## trigonal Cs₂GdErTe₄ (P-3m1)
HSE06 hybrid DFT results
remark: 4f levels left out
calculated smallest valence-to-conduction band separation at the same k-point: 1.95 eV

## hexagonal ZrIrSn (P-62m)
DFT-LDA results
near-Fermi-level density of states (DOS, window half-width ≈ 0.2 eV): 0.191 states/eV per atom

## rhombohedral scandium(III) sulfide (Sc₂S₃) (R-3m)
r²SCAN+rVV10 results
remark: elastically unstable
C11: 119 GPa
C12: 29.9 GPa
C13: 7.7 GPa
C33: 34.4 GPa
C44: -5.7 GPa
C14: -0.1 GPa

## tetragonal CaAgGa₂Al (I-4m2)
r2SCAN meta-GGA results
remark: metallic, and in good metals electrons carry most of the heat
B/G: 2.00
longitudinal speed of sound: 4.66 km s⁻¹
speed of sound (transverse waves): 2.55 km s⁻¹
average sound velocity: 2.85 km s⁻¹
Debye temperature θD: 313 K
minimum lattice contribution to the thermal conductivity: 0.74 W/mK

## monoclinic Ba₄Au₂AsP (P2/m), 300 K
r²SCAN+rVV10 results
lattice thermal conductivity along the a axis: 1.2 W/mK
LTC along the b-axis: 1.4 W/mK
c-axis lattice thermal conductivity: 1.4 W/mK

## tetragonal TmOI(001)/cubic SrTiO₃(100) interface
r²SCAN+rVV10 results
ideal work of separation: 0.408 J/m²
closest atomic contact across the interface: 3.19 Å
interfacial dipole shift: -0.884 eV

## monoclinic RbAu₂Pb₂ (C2/m)
r2SCAN meta-GGA results
ε2^inter(3 eV): 8.4
ε2^inter(5 eV): 4.7

## LaPtIrP2 (I-4m2)
HSE06 hybrid DFT results
calculated Eg: 0.00 eV

## cubic Sc₁₂MgNi₆ (Im-3)
r2SCAN meta-GGA results
mean Bader charge on scandium atoms: 1.17 e
mean Bader charge on magnesium atoms: -1.70 e
mean Bader charge on nickel atoms: -1.94 e

## AlGaSb₂(001)–HfGe interface
r²SCAN with HSE06 band edges results
remark: this method failed its lab check
n-SBH: 0.36 eV
p-SBH: 0.48 eV

## Sr2Ca2In2N (I41/amd)
r2SCAN meta-GGA results
real permittivity ε′ at 633 nm: -0.83
imaginary part of the relative permittivity at 633 nm: 20

## SrAu2Al5 (Immm)
PBEsol + spin-orbit coupling results
Tc (μ* = 0.10): 0.37 K
Tc (μ* = 0.16): 0.00 K

## ZnGaF5 (Immm), +1.5% uniaxial strain along [100]
HSE06 hybrid DFT results
remark: doubtful: two programs disagree under PBEsol
E(ε) − E(0): 1.488 meV atom⁻¹

## GaAlP2 (P-4m2)
r2SCAN meta-GGA results
modulus of elasticity in shear: 54.4 GPa
modulus of elasticity: 136 GPa
negative ratio of transverse to axial strain: 0.25
density: 3.23 g/cm3
incompressibility K: 89.0 GPa
universal anisotropic index: 0.46

## 2H delafossite copper aluminum oxide, biaxially strained by +1.5% in the (10-10) plane
HSEsol results
calculated Eg: 3.27 eV

## BaP3 (C2/m)
HSE06 hybrid DFT results
calculated Eg: 1.17 eV